DFT results

BaAl2GeS6 in P1 by r²SCAN -> formation energy per atom -1.33 eV per atom
Ge2Te3 in No. 162 by r2SCAN+rVV10 -> formation energy per atom -0.03 eV per atom
PbZrO3 in P4mm by r²SCAN -> formation energy per atom -2.70 eV per atom
Er2Ba3P4S16 in No. 60 by LAK -> formation energy per atom -1.38 eV per atom